[DFT-LDA] Pb4SeS3 (Pm-3m): E_mix (ref. PbSe and PbS, both Fm-3m) = 9.556 meV/atom